DFT results

r²SCAN predicts that TaRhCu2 in Pmmn (at the lattice parameters of TaNiCu2) has a mean density of states in a window of roughly ±0.2 eV centred on EF of 0.537 states/eV per atom.